DFT results

Within LDA, AuCl3 in #14 (biaxial ε_∥ = +2.25%, (001) plane) is found to have a calculated E_gap of 1.0 eV.

A substitutionally disordered alloy of As0.267Ga0.733P in #216 was studied in r²SCAN (remark: The cell didn't keep the structure that is given, since its atoms moved up to 0.9 Å from their sites and it was strained by 7%, so its values are those of a distorted form), where its average volume per atom equals 21 Å³/atom.

Be8CoIrAl2 in P-4m2 was studied in mBJ, where its energy at which optical absorption first reaches 10 per micrometre equals 1.087 eV, its power reflection coefficient at 589 nm equals 48.91 %, its index of refraction at 589 nm equals 4.453, its k at 589 nm equals 2.264, its index of refraction at 193 nm equals 1.952 and its k at 193 nm equals 2.607.

Y2Ni3ZnSn4 in P-4m2 was studied in r²SCAN, where its total DOS at the Fermi energy calculated with SOC equals 0.36 per eV per atom.

Within r²SCAN+rVV10, C13H10F3NO2 in P-1 is found to have an E_above_hull of 259 meV/atom, a crystal binding energy relative to isolated atoms of 5.13 eV/atom and a density of 1.72 g/cm3.

Sc3Pt2CuIn3 in P-62m was studied in r²SCAN, where its occupation n_3d per Sc atom equals 1.8, its Sc 3d-band center vs. E_F (occupied states) equals -2.19 eV, its occupation n_5d per Pt atom equals 9.0, its Pt 5d-band center vs. E_F (occupied states) equals -3.51 eV, its occupation n_3d per Cu atom equals 9.7 and its Cu 3d-band center vs. E_F (occupied states) equals -3.57 eV.

Within HSE06, fluorite-type Al2Pt (strained +1.12% in shear between [001] and [110]) (remark: without LO-TO splitting) is found to have a highest phonon wavenumber at q = 0 (without LO–TO splitting) of 297 cm^-1.

Within r²SCAN, Bi4Sn2ZnHg in #82 is found to have an electronic density of states near the Fermi level (within about 0.2 eV) of 0.095 states/eV per atom.

AgCo6La12 in #204 was studied in r²SCAN, where its interstitial electron count per f.u. equals 0.59.

Within r²SCAN+rVV10, In2MnSe3S in #1 is found to have a Néel point of 19 K, a T_MFA of 30 K, a T_CW of -46 K, an energy span of the magnon dispersion of 3.9 meV, a maximum spin wave speed c_max of 3.1 km s⁻¹ and a min. magnon speed of 0.66 km s⁻¹.

Within PBEsol, Hg2ZnAu2Y2 in #1 is found to have a cell length a of 4.541 Å, a unit cell dimension b of 5.434 Å, a cell parameter along the c axis of 6.823 Å, a density of 11.76 g/cm3 and an average nearest-neighbor distance of 2.735 Å.

Within HSE06, NbFeCoSi in F-43m is found to have a lowest zone-centre optic mode frequency (negative when imaginary) of 217.7 cm^-1.